| Crystal | Space group | Method | Result |
|---|---|---|---|
| olivine MnPO4 | - | r2SCAN+U | high-frequency edge of the phonon DOS 1164 cm^-1; frequency of the highest longitudinal optical (LO) mode at the Γ point 1163 cm^-1; average phonon frequency 496 cm^-1; Debye temperature from the mean lattice vibrational frequency 951 K; max. phononic bandgap width 136 cm^-1; zero-point energy 92.2 meV/atom |
| tetragonal intermetallic Y2Cu2In | P4/mbm, no. 127 | DFT (r2SCAN) | high-frequency edge of the phonon DOS 196 cm^-1; average phonon frequency 121 cm^-1; Debye temperature from the mean lattice vibrational frequency 231 K; max. phononic bandgap width 0 cm^-1; zero-point energy 22.4 meV/atom; cV(298 K) 0.288 J/(g K) |
| BaAs2O6 | P-31m | DFT (r2SCAN) | high-frequency edge of the phonon DOS 771 cm^-1; frequency of the highest longitudinal optical (LO) mode at the Γ point 771 cm^-1; average phonon frequency 412 cm^-1; Debye temperature from the mean lattice vibrational frequency 790 K; max. phononic bandgap width 7 cm^-1; zero-point energy 76.5 meV/atom |
| Ti2Pt2AlSb | I-42d | DFT (r2SCAN) | high-frequency edge of the phonon DOS 341 cm^-1; average phonon frequency 195 cm^-1; Debye temperature from the mean lattice vibrational frequency 375 K; max. phononic bandgap width 18 cm^-1; zero-point energy 36.3 meV/atom; cV(298 K) 0.217 J/(g K) |
| cubic potassium tin antimonide (K8SnSb4) | Fd-3m, no. 227 | r2SCAN+rVV10 | high-frequency edge of the phonon DOS 167 cm^-1; frequency of the highest longitudinal optical (LO) mode at the Γ point 167 cm^-1; average phonon frequency 96 cm^-1; Debye temperature from the mean lattice vibrational frequency 185 K; max. phononic bandgap width 0 cm^-1; zero-point energy 17.9 meV/atom |
| hexagonal potassium zinc arsenide (KZnAs) | P6_3/mmc, no. 194 | r2SCAN+rVV10 | high-frequency edge of the phonon DOS 272 cm^-1; frequency of the highest longitudinal optical (LO) mode at the Γ point 272 cm^-1; average phonon frequency 138 cm^-1; Debye temperature from the mean lattice vibrational frequency 264 K; max. phononic bandgap width 11 cm^-1; zero-point energy 25.6 meV/atom |
| rhombohedral strontium palladium oxide (Sr2Pd3O8) | R-3m, no. 166 | DFT (r2SCAN) | high-frequency edge of the phonon DOS 660 cm^-1; frequency of the highest longitudinal optical (LO) mode at the Γ point 658 cm^-1; average phonon frequency 363 cm^-1; Debye temperature from the mean lattice vibrational frequency 696 K; max. phononic bandgap width 13 cm^-1; zero-point energy 67.5 meV/atom |
| Mn2ZrGe4O12 | P4/nbm | r2SCAN+U | high-frequency edge of the phonon DOS 884 cm^-1; frequency of the highest longitudinal optical (LO) mode at the Γ point 851 cm^-1; average phonon frequency 395 cm^-1; Debye temperature from the mean lattice vibrational frequency 757 K; max. phononic bandgap width 123 cm^-1; zero-point energy 73.4 meV/atom |